Calculated properties

Compound & Space group & Functional & Remark & Result \\
\hline
titanium bismuth iron oxide (TiBi2FeO6) & R3, No. 146 & optPBE-vdW & another spin order may be lower & magnetic moment 4.0 μB per formula unit \\
OsGaAl intermetallic & P3112, No. 151 & HSEsol & - & net magnetic moment 0.00 μB/formula unit \\